Ni4YCaP4 [No. 123] / r2SCAN / formation energy relative to the convex hull 0.0 meV/atom / cohesive energy 4.85 eV/atom / density of states at the Fermi level 0.36 per eV per atom / unrenormalized Sommerfeld coefficient γ0 8.5 mJ/(mol K²) / density 5.79 g/cm³